Computed values

## MgGeS2 (space group R-3m)
DFT-PBEsol results
calculated smallest direct gap: 1.236 eV

## Sc3GaN4 (space group Cmmm), -1% biaxial strain in the (010) plane
DFT (LDA) results
calculated smallest direct gap: 0.399 eV

## potassium hexafluoroaurate (KAuF₆) (space group R3̄, No. 148), on the lattice of RbAuF6
DFT-HSE06 results
calculated smallest direct gap: 4.478 eV

## Mg2CdBr6 (space group C2/m)
r²SCAN+D3(BJ) results
calculated smallest direct gap: 4.102 eV